r2SCAN+U gives Fe2Zn7O10 (space group No. 160) a conventional cell volume (hexagonal axes, Z = 3) of 656.1 Å³. PET-MAD-S 1.6 (machine-learned potential) predicts that Al5Ta (space group No. 164) has a conventional cell volume of 196.4 Å³ and a number of atoms in the cell of 12. DFT-PBEsol gives Ga4SrBaTe8 (space group No. 21) a conventional cell volume (28 atoms) of 921.2 Å³ and a volume per atom of 32.90 Å³. hybrid DFT (HSE06) predicts that Ca16N8IF7 (space group No. 2) has a conventional cell volume (Z = 1) of 537.6 Å³. r2SCAN+rVV10 gives VBO4 (space group I-4) a conventional cell volume of 159.2 Å³ and a number of atoms in the cell of 12. PBE+D3(BJ) predicts that ZnGeN2 (space group No. 187) has a conventional cell volume (4 atoms) of 51.78 Å³. DFT (r2SCAN) gives BaMg4O5 (space group I-4) a conventional cell volume (Z = 2) of 274.0 Å³ and a volume per atom of 13.70 Å³. GFN1-xTB (tight binding) predicts that bcc Ti has a conventional cell volume (2 atoms) of 35.45 Å³. hybrid DFT (HSE06) predicts that Au4Ti (space group No. 12) has a conventional cell volume of 170.9 Å³ and a number of formula units Z of 2. MACE-MPA-0 (machine-learned potential) gives Ni2MnFe2 (space group No. 166) a conventional cell volume (hexagonal axes, 15 atoms) of 169.2 Å³. DFT-PBEsol gives In2Al2Sb3As (space group No. 35) a conventional cell volume of 482.1 Å³ and a number of formula units Z of 2. DFT (r2SCAN) predicts that Mg3Au2 (space group P-3m1) has a conventional cell volume of 99.75 Å³ and a number of atoms in the cell of 5. DFT (r2SCAN) gives Au5Ge3F (space group No. 1) a conventional cell volume of 1365 Å³ and a number of formula units Z of 8. vdW-DF2 predicts that Hg4S3Te (space group No. 160) has a conventional cell volume (hexagonal axes) of 777.2 Å³ and a number of atoms in the cell of 24. DFT-PBE predicts that Pt2Ge (space group No. 62) has a conventional cell volume of 191.8 Å³ and a number of formula units Z of 4. DFT-PBE gives Al6Pd9Mg2La2 (space group No. 166) a conventional cell volume (hexagonal axes) of 1000 Å³, a number of formula units Z of 3 and a volume per atom of 17.55 Å³.